First-principles data

## La5Sb3 (space group P6_3/mcm, #193)
revTPSS results
total magnetic moment: 0.00 μB/formula unit

## UMoC2 (space group Pnma, #62)
r2SCAN results
total magnetic moment: 0.00 μB/formula unit

## Cu2NiSiSe4 (space group Pmn2_1, #31)
HSE06 results
remark: another spin order may be lower
total magnetic moment: 2.0 μB/formula unit

## Mn2Bi (space group Cmcm)
r2SCAN results
total magnetic moment: 0.00 μB/formula unit

## IrReO4 (space group Cmmm, #65)
PBEsol results
remark: the magnetic order is undecided
total magnetic moment: 0.00 μB/formula unit

## NiFe (space group R-3m, #166)
PBEsol results
total magnetic moment: 3.19 μB/formula unit

## Fe2ZnC (space group R-3m, #166)
r2SCAN results
total magnetic moment: 0.00 μB/formula unit

## Al4B6O15 (space group R3, #146)
r2SCAN results
total magnetic moment: 0.00 μB/formula unit